DFT results

LaNi$_2$Ga$_5$ [Immm, no. 71]; r2SCAN meta-GGA; field gradient Vzz (La) 9.74 ×10²¹ V/m²; field gradient's asymmetry (La) 0.19; quadrupole coupling size (La) 48.5 MHz; highest NQR line (La) 10.4 MHz; field gradient Vzz (Ni) -0.80 ×10²¹ V/m²; field gradient's asymmetry (Ni) 0.47
BaBi$_2$O$_4$ (001) [C2/m, no. 12], top layer O, then BaBi; r2SCAN+rVV10; outer atoms move out from slab middle (O) -0.24 Å
wurtzite CdSe [P63mc], Cd vacancy, in the growth that favours it most; r2SCAN+rVV10 with HSE06 band edges (remark: further charges may be stable); formation energy with Fermi level at valence band top (charge +2) 1.58 eV; formation energy with Fermi level at valence band top (charge 0) 2.32 eV; formation energy with Fermi level at valence band top (charge -1) 2.59 eV; formation energy with Fermi level at valence band top (charge -2) 3.43 eV
Ca$_2$Al$_2$Te$_5$ [P$\bar{3}$m1, no. 164]; MACE-MPA-0+D3(BJ) (machine-learned potential); volume 32.3 Å³/atom
amorphous Y0.8Zr0.2O0.97N0.42 on GaN; r2SCAN with hybrid band edges (remark: a learned potential made the glass); hole barrier -0.40 eV
Mg$_2$HfZrN$_4$ [P2/m, no. 10]; r2SCANh; computed band gap 2.12 eV
TlRuO$_3$ [R$\bar{3}$, no. 148]; r2SCAN+rVV10; field gradient Vzz (Tl) -5.07 ×10²¹ V/m²; field gradient's asymmetry (Tl) 0.00; field gradient Vzz (Ru) 5.83 ×10²¹ V/m²; field gradient's asymmetry (Ru) 0.00; quadrupole coupling size (Ru) 64.9 MHz; highest NQR line (Ru) 19.5 MHz
CaGe$_3$Se$_4$ [R3, no. 146]; HSE06 hybrid DFT; volume 25.6 Å³/atom
Na$_2$Li$_2$ZrO$_4$ [C2/m, no. 12]; r2SCAN meta-GGA; nearest neighbours (Li–O) 1.92 Å; nearest neighbours (Zr–O) 2.08 Å; nearest neighbours (Na–O) 2.34 Å
Cu$_2$InBSe$_4$ [I$\bar{4}$, no. 82]; r2SCAN with spin–orbit coupling (remark: The undoped crystal's own electrons and holes change the coefficient by 10 μV/K or more up to 10¹⁸ per cm³ at 900 K, and the second set's often at heavier doping and lower temperature too. Those values hang on the gap, and on giving electrons and holes the same relaxation time. r2SCAN usually makes a gap too narrow. HSE06 gives these bands a gap of 1.63 eV); undoped Seebeck coefficient with scattering by density of states (600 K) -716 μV/K; undoped Seebeck coefficient with scattering by density of states (900 K) -449 μV/K
C$_{24}$H$_{34}$Cl$_2$N$_4$NiO$_4$P$_2$S$_4$ [P$\bar{1}$, no. 2]; HSE06 hybrid DFT; computed band gap 3.85 eV
Sc$_3$Zr$_3$In [P6$_3$/m, no. 176]; r2SCAN meta-GGA; states at the Fermi level 1.00 per eV per atom
WGaAl$_4$ [P6$_3$22, no. 182]; r2SCAN meta-GGA (remark: metallic, and in good metals electrons carry most of the heat); bulk over shear modulus 1.29; longitudinal sound speed 6.51 km/s; transverse sound speed 4.02 km/s; mean sound speed 4.43 km/s; Debye temperature 534 K; minimum lattice thermal conductivity 1.3 W/(m K)
Sr$_2$Sc$_2$O$_5$ [P4/mmm, no. 123]; r2SCAN+D3(BJ); formation energy -3.48 eV/atom
Al$_{0.8125}$Ga$_{0.1875}$As$_{0.5625}$P$_{0.4375}$/AlAs$_{1-x}$P$_x$ (x = 0.375) heterostructure, coherently strained to (001)-oriented GaP$_{0.9375}$Sb$_{0.0625}$; HSE06 with spin–orbit coupling; electron barrier from the first layer into the second -0.098 eV; hole barrier from the first layer into the second 0.070 eV; computed first layer's gap 1.872 eV; computed second layer's gap 1.845 eV
BiMgVO$_5$ [P2$_1$/c, no. 14]; r2SCAN meta-GGA; hole mass (at 3° from c) 3.0 m_e; hole mass (along b) 3.8 m_e; hole mass (at 3° from the normal to the bc plane) 15 m_e